Calculated properties

formula & method & cell volume (12 atoms) [Å³] \\
\hline
antifluorite Na$_2$Te & PBEsol & 379.1 \\